Computed values

At the r²SCAN+rVV10 level, RbAgCeCl6 [P-31c] shows an energy above the hull (EAH) of 46 meV/atom, an atomization energy per atom of 3.74 eV per atom and a density of 3.09 g/cm^3. Experimentally, TlH2PO4 (P21/c) has a density of 4.73 g/cm³. According to r2SCAN meta-GGA, TlH2PO4 [P21/c] has an energy above the hull (EAH) of 6 meV/atom, an atomization energy per atom of 4.35 eV per atom, a density of 4.87 g/cm^3 and a formation enthalpy with spin-orbit coupling of -1.636 eV per atom. At the r²SCAN+U+rVV10 level, KSrMnI₅ [C2/c] shows an energy above the hull (EAH) of 63 meV/atom, a density of 3.76 g/cm^3 and a formation enthalpy with spin-orbit coupling of -1.397 eV per atom. According to r2SCAN meta-GGA, Cs2AgNbO4 [I-4] has an energy above the hull (EAH) of 58 meV/atom, an atomization energy per atom of 4.77 eV per atom and a density of 5.15 g/cm^3. At the r²SCAN+rVV10 level, Mg₂Al₂Te₅ [P3̄m1] shows an energy above the hull (EAH) of 32 meV/atom, an atomization energy per atom of 3.36 eV per atom, a density of 4.58 g/cm^3 and a formation enthalpy with spin-orbit coupling of -0.723 eV per atom. At the r2SCAN meta-GGA level, RbK₂NpF₆ [P2₁/c] shows an energy above the hull (EAH) of 66 meV/atom, an atomization energy per atom of 4.60 eV per atom, a density of 4.12 g/cm^3 and a formation enthalpy with spin-orbit coupling of -3.364 eV per atom.